DFT results

tetragonal ordered Ba0.5Sr0.5HfO3 in P4/mmm by PET-MAD-S 1.6+D3(BJ) (machine-learned potential) -> cell volume V 141.3 Å³, number of atoms in the cell 10
rock-salt zirconium(III) nitride in No. 225 by vdW-DF3-opt1 -> unit cell volume (Z = 4) 95.28 Å³
stannite Cu$_{2}$HgGeS$_{4}$ by PET-OMat-S (machine-learned potential) -> cell volume (Z = 2) 326.6 Å³, volume per atom 20.41 Å³
LiHfIrPb in F-43m by r²SCAN -> unit cell volume 275.6 Å³, number of atoms in the cell 16
KAlTi2O6 in Amm2 by GGA-PBEsol -> cell volume 319.6 Å³, number of atoms in the cell 20
LaMg$_{2}$VN$_{4}$ in No. 152 by r²SCAN -> volume of the unit cell (Z = 3) 325.9 Å³
C17H15NO2S in P-1 by r2SCAN+rVV10 -> unit cell volume (Z = 2) 697.0 Å³
Sc$_{4}$Ag$_{2}$InAl in No. 166 by PET-OMat-S (machine-learned potential) -> unit cell volume (hexagonal axes) 502.5 Å³, number of formula units Z 3
ZrWCoSi2 in F222 by GGA-PBEsol -> volume of the unit cell 298.5 Å³, number of formula units Z 4
α-chromic oxide by r2SCAN+U -> cell volume V (hexagonal axes, Z = 6) 291.3 Å³
anatase-type ZrO2 in I41/amd by MACE-MPA-0 (machine-learned potential) -> volume of the conventional unit cell (Z = 4) 179.9 Å³
CaBi$_{3}$Ge$_{3}$As$_{5}$O$_{24}$ in No. 143 by r²SCAN -> volume of the conventional unit cell (Z = 1) 425.5 Å³, volume per atom 11.82 Å³
SrCaIr$_{2}$Fe$_{2}$Sn$_{4}$ in No. 21 by HSE (remark: not the ground state) -> cell volume V (20 atoms) 446.7 Å³
CdAlSbS in No. 160 by HSE -> volume of the unit cell (hexagonal axes, 12 atoms) 328.2 Å³
Rh2PdZn3 in P4/mmm by GGA-PBEsol -> unit-cell volume 79.79 Å³, number of atoms in the cell 6, volume per atom 13.30 Å³
Ag6Nb7S13F in P63 by r2SCAN+rVV10 -> unit cell volume 1040 Å³, number of formula units Z 2, volume per atom 19.26 Å³